When CsCl-type PdMg (space group Pm$\bar{3}$m) is calculated with optB88-vdW, the conventional cell volume is 32.62 Å³ and the number of atoms in the cell is 2.
When YSeI (space group Pmmn) is calculated with SCAN+rVV10, the unit cell volume (Z = 2) is 212.3 Å³.
We ran r²SCAN+rVV10 on monoclinic UCa$_2$Cs$_2$S$_6$ (space group C2/m) and found that its unit cell volume is 679.8 Å³, its number of atoms in the cell is 22 and its volume per atom is 30.90 Å³.
We ran PET-OMAD-S (machine-learned potential) on orthorhombic Nb$_2$Ta$_2$HfC$_5$ (space group Imm2) and found that its conventional cell volume is 224.0 Å³, its number of atoms in the cell is 20 and its volume per atom is 11.20 Å³.
When tetragonal FeYC (space group P4$_2$/mmc) is calculated with GGA-PBEsol, the unit cell volume is 89.46 Å³, the number of atoms in the cell is 6 and the volume per atom is 14.91 Å³.
When cubic MoHfSi (space group F$\bar{4}$3m) is calculated with GGA-PBE, the unit cell volume (12 atoms) is 233.0 Å³.
When K2LuInO4 (space group P2/m) is calculated with MACE-MPA-0+D3(BJ) (machine-learned potential), the unit cell volume (8 atoms) is 119.5 Å³.
When orthorhombic LaCaSi (space group Pnma) is calculated with r²SCAN, the cell volume V (12 atoms) is 346.0 Å³.
We ran r²SCAN on tetragonal BeCu$_2$GeSe$_4$ (space group I$\bar{4}$2m) and found that its volume of the unit cell (Z = 2) is 324.6 Å³.
We ran r²SCAN on triclinic Rb$_3$SiO$_3$NH$_2$ (space group P$\bar{1}$) and found that its cell volume V (Z = 2) is 318.6 Å³ and its volume per atom is 15.93 Å³.
We ran AM05 on Bi2WO6 (space group Pca21) and found that its unit cell volume (36 atoms) is 503.6 Å³ and its volume per atom is 13.99 Å³.
We ran GGA-PBEsol on cubic Cs$_2$FBr (space group Fm$\bar{3}$m) and found that its unit-cell volume is 515.7 Å³, its number of atoms in the cell is 16 and its volume per atom is 32.23 Å³.
When orthorhombic MnLiPO$_4$ (space group Cmcm) is calculated with r²SCAN+U, the volume of the unit cell is 292.0 Å³ and the number of formula units Z is 4.
When triclinic NbAgO$_4$ (space group P$\bar{1}$) is calculated with r²SCAN, the volume of the unit cell (12 atoms) is 176.4 Å³ and the volume per atom is 14.70 Å³.
When Ir2InGa (space group P4/mmm) is calculated with r²SCAN, the volume of the unit cell is 61.22 Å³, the number of atoms in the cell is 4 and the volume per atom is 15.31 Å³.
We ran r²SCAN on orthorhombic Rh$_3$Mg (space group Imm2) and found that its unit cell volume is 113.0 Å³ and its number of formula units Z is 2.